DFT results

- CeMnO4 (I-4m2): r²SCAN+U net spin moment 0.5 Bohr magnetons per atom
- Ti<sub>3</sub>VNi<sub>2</sub> (Pmma): r2SCAN net spin moment 0.0 Bohr magnetons per atom
- Ti<sub>10</sub>CuSn<sub>7</sub> (P-31m): r2SCAN net spin moment 0.0 Bohr magnetons per atom
- Ce<sub>4</sub>NpO<sub>10</sub> (I4/mmm): r2SCAN net spin moment 0.2 Bohr magnetons per atom
- C<sub>12</sub>H<sub>28</sub>N<sub>6</sub>NiO<sub>6</sub> (P-1): r²SCAN+rVV10 net spin moment 0.0 Bohr magnetons per atom
- TlCdCrCl<sub>6</sub>(11-20) surface (P312), 6.5 Å film: PBEsol net spin moment 0.3 Bohr magnetons per atom
- Li<sub>2</sub>Tl<sub>3</sub>NpS<sub>6</sub> (C2/m): r2SCAN net spin moment 0.0 Bohr magnetons per atom
- Mg3MoN4 (Pmn21): r²SCANh net spin moment 0.0 Bohr magnetons per atom